DFT results

compound	space group	functional	result
MgCrBO4	Pnma	r2SCAN+U	calculated least direct gap 3.66 eV
CsGaSBr2	P-1	HSE06 hybrid DFT	calculated least direct gap 4.37 eV; calculated band gap with spin-orbit coupling 4.37 eV; density 3.29 g/cm³; energy above competing phases 10 meV/atom
YAsTe	Pnma	HSE06 hybrid DFT	calculated least direct gap 0.59 eV
KCeCoF6	P-31c	HSE06 hybrid DFT	calculated least direct gap 4.39 eV